DFT results

At the r²SCAN level, Zr4CoAg [P4/mmm] (remark: the magnetic order is undecided) shows a magnetic moment of 0.00 μB per formula unit.
According to r²SCAN, O₃PbSr [#63] has a magnetic moment of 0.00 μB per formula unit.
According to r²SCAN, Ca₃LaO₄ [#214] has a magnetic moment of 0.00 μB per formula unit.
At the r2SCAN+rVV10 level, AsIn₃S₆ [#12] shows a magnetic moment of 0.00 μB per formula unit.
According to r²SCAN, Cu₂K₄Sb₃Te₈ [#160] has a magnetic moment of 0.00 μB per formula unit.
According to rev-vdW-DF2, BrCs₂O₂ [#12] (remark: the magnetic order is undecided) has a magnetic moment of 1.0 μB per formula unit.
According to HSE06, O₂W [#31] has a magnetic moment of 0.00 μB per formula unit.
According to r2SCAN+rVV10, rock-salt BaS has a magnetic moment of 0.00 μB per formula unit.
According to r²SCAN, AlCoSm [#62] (remark: 4f moments left out) has a magnetic moment of 0.00 μB per formula unit.
At the r2SCAN+U level, LuFe2O4 [C2/m] shows a magnetic moment of 0.00 μB per formula unit.
At the rMS-RPBEl level, IrNi₅ [#65] shows a magnetic moment of 4.02 μB per formula unit.
According to HSE06, MnGeS2 [Pmmm] has a magnetic moment of 0.00 μB per formula unit.
At the r2SCAN+rVV10 level, HgCdTeS [I212121] shows a magnetic moment of 0.00 μB per formula unit.
At the r²SCAN level, NaMgPd3Hg4 [P6/mmm] shows a magnetic moment of 0.00 μB per formula unit.
At the r²SCAN level, Cu₉O₂ [#115] (remark: the magnetic order is undecided) shows a magnetic moment of 0.31 μB per formula unit.
According to r2SCAN+rVV10, S₄Zn₂Zr [#58] has a magnetic moment of 0.00 μB per formula unit.
At the r2SCAN+U level, CaMoO₃ [#62] shows a magnetic moment of 0.00 μB per formula unit.
According to r²SCAN, Al₂HfZn [#123] has a magnetic moment of 0.00 μB per formula unit.
At the r²SCAN level, LiO₆ReTi [#149] shows a magnetic moment of 0.00 μB per formula unit.
At the r²SCAN level, NiTlY [#51] shows a magnetic moment of 0.00 μB per formula unit.
At the rVV10 level, Ni7LiCu4 [Pmm2] (remark: another spin order may be lower) shows a magnetic moment of 2.40 μB per formula unit.
At the r²SCAN level, Si4O7BrCl [C2/m] shows a magnetic moment of 0.00 μB per formula unit.
At the r2SCAN+U level, Co2AuO4H [R-3m] shows a magnetic moment of 0.00 μB per formula unit.
At the r²SCAN level, NaO₈Pd₆Y [#200] shows a magnetic moment of 0.00 μB per formula unit.
According to r2SCAN+U, NiO₄PRb [#33] has a magnetic moment of 0.00 μB per formula unit.
At the r2SCAN+rVV10 level, MgNaSb [#129] shows a magnetic moment of 0.00 μB per formula unit.
According to GGA-PBEsol, Cd₂GeV [#123] (remark: another spin order may be lower) has a magnetic moment of 1.90 μB per formula unit.
According to GGA-PBEsol, TiTa4Fe5 [P4/mmm] has a magnetic moment of 3.49 μB per formula unit.
At the r2SCAN+rVV10 level, BiLiSb₂ [#65] shows a magnetic moment of 0.00 μB per formula unit.
According to GGA-PBE, MnTe₂Zn [#47] has a magnetic moment of 0.00 μB per formula unit.
According to r²SCAN, C11b Al₂Fe has a magnetic moment of 0.00 μB per formula unit.
At the GGA-PBE level, K₂NaSb [#191] shows a magnetic moment of 0.00 μB per formula unit.